DFT results

compound & symmetry & system & functional & remark & result \\
\hline
Fm-3m NdSe(100) on Pnma Ca2Si(100) & - & - & r2SCAN+rVV10 & this method failed a lab check: work of separation & ideal work of separation 0.823 J/m² \\
RbGdS2 & R-3m & (0001) surface, ending in half a plane of Rb over S, from the bulk band edges & r2SCAN+rVV10 & - & surface ionisation energy 1.92 eV \\
orthorhombic Mn$_3$Sn$_2$ & Pnma & - & r2SCAN meta-GGA & metallic, and in good metals electrons carry most of the heat & electronic contribution to the thermal conductivity (WF law, PBEsol, 300 K) 5.6 W/m-K; ratio of bulk to shear moduli (K/G) 1.31; longitudinal wave velocity 4.43 km s⁻¹; v$_t$ 2.72 km s⁻¹; average elastic wave velocity v$_m$ 3.01 km s⁻¹; Debye characteristic temperature 339 K; minimum lattice thermal conductivity 0.79 W/m-K \\
Y2TiIrSi2 & P-4m2 & - & r2SCAN meta-GGA & doubtful & N(E) within ~0.2 eV of E$_F$ 0.448 states/eV per atom \\
amorphous In59Sn41 oxide & - & - & r2SCAN+rVV10 & a learned potential made the glass & electronic dielectric constant 4.43; static dielectric constant 16.1 \\
rhombohedral Eu$_2$BN$_2$Br & R$\bar{3}$m & - & r2SCAN meta-GGA & - & valence band effective density of states N$_v$ at 300 K 2.5e+21 per cm³; spacing between the uppermost valence band and the next one of like spin 0.00 eV; energy distance to the opposite-spin VBM 2.93 eV \\
orthorhombic Pd$_8$Ga$_2$Al & Immm & - & r2SCAN meta-GGA & - & average Pd Bader charge -0.39 e; average Ga Bader charge 0.67 e; average Al Bader charge 1.83 e \\
tetragonal MnPd$_2$Pt & P4/mmm & - & MACE-MPA-0 (machine-learned potential) & - & c$_{44}$ 90.65 GPa; isotropic Poisson ratio (VRH) 0.327; polycrystalline longitudinal elastic wave velocity v$_l$ 4.485 km s⁻¹; transverse elastic wave velocity in the polycrystal 2.274 km s⁻¹; θ$_D$ from the mean sound velocity 305.8 K \\
rhombohedral CaY$_3$Sc$_4$Te$_8$ & R$\bar{3}$m & - & r2SCAN meta-GGA & - & net magnetic moment μ 0.00 μB per atom \\
hexagonal GeTeS$_4$ & P6$_3$/mmc & - & r2SCAN+rVV10 & - & density 4.16 g cm⁻³; E$_{compound}$ − E$_{competing}$ phases 257 meV per atom; cohesive energy per atom 3.09 eV atom⁻¹; DOS at the Fermi level 0.14 per eV per atom \\
orthorhombic SrCaGe & Pnma & calculated at 300 K & r2SCAN meta-GGA & - & intragranular κ$_{lat}$ along the a axis (grain size 100 nm) 1.3 W/m-K; κ$_L$ ∥ b (within one 100 nm grain) 1.5 W/m-K; grain-interior phonon thermal conductivity parallel to c at 100 nm grain size 1.5 W/m-K \\
tetragonal TeSe & I4/mmm & - & r2SCAN+rVV10 & - & EFG V$_{zz}$ (Te) 3.80 ×10²¹ V/m²; EFG asymmetry parameter η at the Te site 0.00; EFG V$_{zz}$ (Se) -35.9 ×10²¹ V/m²; EFG asymmetry parameter η at the Se site 0.00 \\